DFT results

Within MACE-MPA-0 (machine-learned potential), RbPbCl3 (rubidium lead chloride) in No. 167 is found to have a cell volume V (hexagonal axes, 30 atoms) of 1071 Å³.
Within SevenNet-0 (machine-learned potential), GeHf5N8 in No. 6 is found to have a cell volume V of 214.4 Å³ and a number of formula units Z of 1.
Within PBE, As2Bi3GaIn4 in No. 119 is found to have a cell volume V (Z = 2) of 686.5 Å³ and a volume per atom of 34.32 Å³.
O20SbV7 in No. 85 was studied in r2SCAN+rVV10, where its cell volume V (Z = 2) equals 664.2 Å³.
PdSO3 in C2/m was studied in r2SCAN+rVV10, where its cell volume V (Z = 4) equals 277.8 Å³ and its volume per atom equals 13.89 Å³.
AlB2-type B2Y in No. 191 was studied in PET-OMat (a learned potential that was trained on PBE), at its own relaxed structure and not DFT's, where its cell volume V equals 36.27 Å³, its number of atoms in the cell equals 3 and its volume per atom equals 12.09 Å³.
intermetallic LiSc3Rh4 in No. 166 was studied in r2SCAN, where its cell volume V (hexagonal axes) equals 373.4 Å³ and its number of formula units Z equals 3.
Within PET-OMat-S+D3(BJ) (machine-learned potential), Cl8SbTa in No. 3 is found to have a cell volume V (10 atoms) of 289.6 Å³.
SnGeC6 in P-42m was studied in PBEsol, where its cell volume V equals 76.18 Å³ and its number of formula units Z equals 1.
Within PBEsol, CoNiSnS4 in Cm is found to have a cell volume V (14 atoms) of 248.3 Å³.
Within PET-MAD-S 1.6 (machine-learned potential), As3CNb4 in No. 156 is found to have a cell volume V of 255.6 Å³ and a number of atoms in the cell of 16.
PbCdSn2Te4 (lead cadmium tin telluride) in No. 10 was studied in HISS, where its cell volume V equals 251.4 Å³, its number of atoms in the cell equals 8 and its volume per atom equals 31.42 Å³.
Within PBE, Co3NiSi8 (cobalt nickel silicide) in No. 12 is found to have a cell volume V (Z = 2) of 309.7 Å³ and a volume per atom of 12.90 Å³.
ordered Sn0.25Ge0.5Si0.25 in No. 8 was studied in SevenNet-l3i5 (machine-learned potential), where its cell volume V equals 406.9 Å³ and its number of atoms in the cell equals 16.
ordered InAs0.5Sb0.5 in No. 156 was studied in PET-OMat-S (machine-learned potential), where its cell volume V (4 atoms) equals 132.5 Å³ and its volume per atom equals 33.13 Å³.
Within r2SCAN, PdPt6Sb2 (palladium platinum antimonide) in No. 71 is found to have a cell volume V of 313.6 Å³ and a number of atoms in the cell of 18.
intermetallic Ta2FeCoNi4 in No. 65 was studied in r2SCAN+rVV10, where its cell volume V equals 193.0 Å³, its number of atoms in the cell equals 16 and its volume per atom equals 12.06 Å³.
Within r2SCAN, CSi in No. 4 is found to have a cell volume V of 584.6 Å³ and a number of atoms in the cell of 56.
Within PBEsol, PbSiC2 in P3m1 is found to have a cell volume V of 112.1 Å³ and a number of formula units Z of 2.
Within r2SCAN, Au3In2 in Fddd is found to have a cell volume V of 854.0 Å³ and a number of atoms in the cell of 40.
Within GFN1-xTB (tight binding), GePbSi8Sn2 in No. 8 is found to have a cell volume V (24 atoms) of 602.2 Å³.
LiZrRhSi in F-43m was studied in PBEsol, where its cell volume V (Z = 4) equals 229.6 Å³.
Li2ScIO6 in R3 was studied in r2SCAN, where its cell volume V (hexagonal axes, 30 atoms) equals 312.3 Å³.
Within PBE, PtSn4-type IrSn4 is found to have a cell volume V (Z = 4) of 477.6 Å³.